Calculated properties

When lanthanum monoxide in P63/m, no. 176 is calculated with r2SCAN+rVV10, the real part of the dielectric function at 633 nm is -3.1 and the ε″(633 nm) is 7.0.